Computed values

Pd2Cu10AgAu11 in P4mm, no. 99 was studied in DFT (r2SCAN), where its magnetic moment equals 0.00 μB/formula unit.
TiWN3 in Imm2, no. 44 was studied in DFT (r2SCAN), where its net magnetic moment equals 0.00 μB per formula unit.
Within DFT (r2SCAN), C3Bi2Se2 in C2/m, no. 12 is found to have a total magnetic moment of 0.00 μB per formula unit.
Al2(TeO3)3 in P6_3/m, no. 176 was studied in r²SCAN+rVV10, where its net moment equals 0.00 μB/formula unit.
NH4Na2I3 in Imm2, no. 44 was studied in DFT (r2SCAN), where its magnetic moment equals 0.00 μB/formula unit.
MgHgSi2As4 in I-4 was studied in r²SCAN+rVV10, where its magnetic moment per formula unit equals 0.00 μB.
Within DFT (PBEsol), MnPd7 in Cmmm, no. 65 is found to have a net magnetic moment per f.u. of 4.78 μB.
Within r²SCAN+U, rhodonite (MnSiO3) in P-1 (remark: the magnetic order is undecided) is found to have a total magnetic moment of 1.0 μB per formula unit.
Cu3O4 in P2_1/c, no. 14 was studied in hybrid DFT (HSE06), where its net moment per formula unit equals 1.00 μB.
Within r²SCAN+U, Ca3LuTi4O12 in Pm, no. 6 is found to have a total magnetic moment of 1.0 μB/formula unit.
VNbO4 in Cmmm, no. 65 was studied in DFT (r2SCAN) (remark: other calculations of this phase find no net moment), where its total spin moment per formula unit equals 1.93 μB.
Within DFT (PBEsol), FeRh2Al in P4/mmm, no. 123 (remark: other calculations of this phase find no net moment) is found to have a total spin moment of 4.18 μB/formula unit.
VPtTe4 in P2/m, no. 10 was studied in DFT-LDA (remark: other calculations of this phase find no net moment), where its total spin moment equals 1.52 μB per formula unit.
Within PBE+U, OsNi2GaO6 in P2_1/c, no. 14 is found to have a magnetic moment of 0.00 μB/formula unit.
CoPdNi in P3m1, no. 156 was studied in DFT (PBEsol) (remark: another spin order may be lower), where its net magnetic moment equals 2.70 μB/formula unit.
Rb2HgSnSe4 in I-42m, no. 121 was studied in DFT (r2SCAN), where its total magnetic moment per formula unit equals 0.00 μB.